Computed values

TaNiRuPt (Pmmm) by r²SCAN → cell volume 56.28 Å³, number of atoms in the cell 4
ordered FrI0.75Cl0.25 (Cmmm) by r2SCAN+rVV10 → cell volume 892.3 Å³, number of atoms in the cell 16